First-principles data

orthorhombic SrGeS2 [Pmc21] was studied in r²SCAN, where its lattice vibrational entropy at 50 K equals 14.8 J/(mol K), its lattice vibrational entropy at 100 K equals 47.2 J/(mol K), its lattice vibrational entropy at 200 K equals 100.0 J/(mol K), its lattice vibrational entropy at 298 K equals 136.0 J/(mol K), its lattice vibrational entropy at 600 K equals 203.2 J/(mol K) and its lattice vibrational entropy at 1000 K equals 253.6 J/(mol K).
C40 VSi2 [P6422] (spin-orbit: if heavy) was studied in r2SCAN with the coupling to phonons, where its linear specific heat coefficient γel (r2SCAN, incl. any SOC correction) equals 6.31 mJ/(mol K²). In experiments on it, the Sommerfeld coefficient is 6.06 mJ/(mol K²) (low-temperature specific heat).
Within r2SCAN+U, cubic Y2Mn2O7 [Fd-3m] is found to have a heat capacity Cv at 50 K of 21 J/(mol K), a heat capacity Cv at 100 K of 68 J/(mol K), a heat capacity Cv at 200 K of 155 J/(mol K), a heat capacity Cv at 298 K of 204 J/(mol K), a heat capacity Cv at 600 K of 253 J/(mol K) and a heat capacity Cv at 1000 K of 266 J/(mol K).
tetragonal MgNbRu2 [P4/mmm] was studied in r²SCAN, where its E above hull equals 54 meV per atom, its crystal binding energy relative to isolated atoms equals 5.44 eV/atom, its electronic density of states at the Fermi level N(EF) equals 0.55 per eV per atom, its unenhanced Sommerfeld coefficient γ equals 5.16 mJ/(mol K²) and its ρ equals 8.79 g cm⁻³.
Within r²SCAN, monoclinic SrAg2SnF8 [P2/m] is found to have a heat capacity Cv at 50 K of 84 J/(mol K), a heat capacity Cv at 100 K of 158 J/(mol K), a heat capacity Cv at 200 K of 234 J/(mol K), a heat capacity Cv at 298 K of 264 J/(mol K), a heat capacity Cv at 600 K of 289 J/(mol K) and a heat capacity Cv at 1000 K of 295 J/(mol K).
Ta4GaSi [I422] was studied in r²SCAN, where its E above hull equals 25 meV per atom, its crystal binding energy relative to isolated atoms equals 7.01 eV/atom, its electronic density of states at the Fermi level N(EF) equals 0.48 per eV per atom, its unenhanced Sommerfeld coefficient γ equals 6.72 mJ/(mol K²), its ρ equals 13.88 g cm⁻³ and its E_form (SOC) equals -0.468 eV/atom.
Sr3PtIn3Ge2 [P-62m] was studied in r²SCAN, where its E above hull equals 39 meV per atom, its crystal binding energy relative to isolated atoms equals 3.60 eV/atom, its electronic density of states at the Fermi level N(EF) equals 0.34 per eV per atom, its unenhanced Sommerfeld coefficient γ equals 7.20 mJ/(mol K²), its ρ equals 6.91 g cm⁻³ and its E_form (SOC) equals -0.709 eV/atom.
Within r²SCAN, orthorhombic Hg2ZnS3 [Cmc21] is found to have a lattice vibrational entropy at 50 K of 53.4 J/(mol K), a lattice vibrational entropy at 100 K of 104.4 J/(mol K), a lattice vibrational entropy at 200 K of 181.8 J/(mol K), a lattice vibrational entropy at 298 K of 235.8 J/(mol K), a lattice vibrational entropy at 600 K of 336.0 J/(mol K) and a lattice vibrational entropy at 1000 K of 411.6 J/(mol K).
Within r²SCAN, monoclinic Sr2Ag3Sn [Cm] is found to have an E above hull of 31 meV per atom, a crystal binding energy relative to isolated atoms of 2.98 eV/atom, an electronic density of states at the Fermi level N(EF) of 0.45 per eV per atom, an unenhanced Sommerfeld coefficient γ of 6.30 mJ/(mol K²), a ρ of 6.43 g cm⁻³ and an E_form (SOC) of -0.402 eV/atom.
Within r²SCAN, Ag2ZnIn2 [C2/c] is found to have an E above hull of 75 meV per atom, a crystal binding energy relative to isolated atoms of 2.39 eV/atom, an electronic density of states at the Fermi level N(EF) of 0.30 per eV per atom, an unenhanced Sommerfeld coefficient γ of 3.55 mJ/(mol K²) and a ρ of 8.60 g cm⁻³.
Within PBEsol+DMFT, monoclinic VMoO5 [Cm] is found to have an electronic specific heat coefficient of 5.369 mJ/(mol K²).
Within a learned potential, harmonic, at constant volume, without any electrons' part, on a structure that the potential relaxed and DFT didn't, monoclinic Ca2FeOsO6 [P21/c] is found to have a harmonic vibrational heat capacity at T = 298 K using a machine-learning force field (MLFF) of 195 J/(mol K).
Within r²SCAN, La2YSc [Pmmm] is found to have an E above hull of 64 meV per atom, a crystal binding energy relative to isolated atoms of 3.94 eV/atom, an electronic density of states at the Fermi level N(EF) of 0.99 per eV per atom, an unenhanced Sommerfeld coefficient γ of 9.36 mJ/(mol K²) and a ρ of 5.19 g cm⁻³.
Within PBEsol+DMFT, orthorhombic RuN2 [Pnnm] is found to have an electronic specific heat coefficient of 3.996 mJ/(mol K²).
orthorhombic ordered Mo3Ge0.75Si0.25 [Pmmm] was studied in r²SCAN, where its E above hull equals 0.0 meV per atom, its crystal binding energy relative to isolated atoms equals 5.44 eV/atom, its electronic density of states at the Fermi level N(EF) equals 0.47 per eV per atom, its unenhanced Sommerfeld coefficient γ equals 4.44 mJ/(mol K²) and its ρ equals 9.73 g cm⁻³.
Within r2SCAN, harmonic, at constant volume, PdIn [Pm-3m] is found to have an isochoric heat capacity at 298 K from r2SCAN harmonic lattice dynamics of 48.8 J/(mol K).
Within r²SCAN, tetragonal EuIrSi3 [I4mm] is found to have an E above hull of 0.0 meV per atom, a crystal binding energy relative to isolated atoms of 5.43 eV/atom, an electronic density of states at the Fermi level N(EF) of 0.45 per eV per atom, an unenhanced Sommerfeld coefficient γ of 5.25 mJ/(mol K²), a ρ of 8.09 g cm⁻³ and an E_form (SOC) of -0.770 eV/atom.
tetragonal WVO4 [P-421m] was studied in PBEsol+DMFT, where its electronic specific heat coefficient equals 12.516 mJ/(mol K²).
Within r²SCAN, hexagonal BaCu2Ga [P63/mmc] is found to have an E above hull of 4 meV per atom, a crystal binding energy relative to isolated atoms of 3.42 eV/atom, an electronic density of states at the Fermi level N(EF) of 0.48 per eV per atom, an unenhanced Sommerfeld coefficient γ of 4.56 mJ/(mol K²) and a ρ of 6.18 g cm⁻³.
Within PBEsol+DMFT, tetragonal SrTiNiAs2 [I-4m2] is found to have an electronic specific heat coefficient of 1.195 mJ/(mol K²).
Within PET-MAD, harmonic, on a structure that the potential relaxed and DFT didn't, Bi2GeSe5 [P21/c] is found to have a first phononic band gap edge ratio from a machine-learned interatomic potential (upper/lower, 1 when there is no gap) of 1.08, a zero-point energy from a machine-learned potential of 22.0 meV per atom and a vibrational contribution to the entropy at T = 298 K (ML potential) of 356.0 J/(mol K).
beta-FeSe [P4/nmm] was studied in r2SCAN+rVV10, where its lattice vibrational entropy at 50 K equals 8.6 J/(mol K), its lattice vibrational entropy at 100 K equals 23.8 J/(mol K), its lattice vibrational entropy at 200 K equals 50.0 J/(mol K), its lattice vibrational entropy at 298 K equals 68.0 J/(mol K), its lattice vibrational entropy at 600 K equals 101.6 J/(mol K) and its lattice vibrational entropy at 1000 K equals 126.8 J/(mol K).
LaMg2Ni9 [R-3m] was studied in PBEsol+DMFT at 600 K with a fixed double counting, where its magnetic-ion contribution to the states at the poorer edge of the DMFT gap (0 if there is no gap or a wide band sets it) equals 0.00 % and its electronic heat capacity coefficient by DMFT equals 65 mJ/(mol K²).
Within r2SCAN+rVV10, monoclinic ordered Mg0.5Cd0.5Te0.75Se0.25 [C2] is found to have a heat capacity Cv at 50 K of 21.6 J/(mol K), a heat capacity Cv at 100 K of 35.6 J/(mol K), a heat capacity Cv at 200 K of 45.0 J/(mol K), a heat capacity Cv at 298 K of 47.6 J/(mol K), a heat capacity Cv at 600 K of 49.2 J/(mol K) and a heat capacity Cv at 1000 K of 49.6 J/(mol K).